CoNiSi4 (cobalt nickel silicide) in No. 123; CHGNet 0.3.0 (machine-learned potential); unit cell volume 78.33 Å³; number of formula units Z 1; volume per atom 13.06 Å³
intermetallic Ir4Ga3Al in No. 123; vdW-DF-C09; unit cell volume (8 atoms) 111.5 Å³